DFT results

[r2SCAN+DMFT at 600 K, paramagnetic] CdVO3 (space group Pnma): largest instantaneous local moment along one axis by DMFT = 1.56 μB, paramagnet's largest lasting local moment along one axis by DMFT = 1.00 μB, gap of the paramagnet by DMFT = 1.2 eV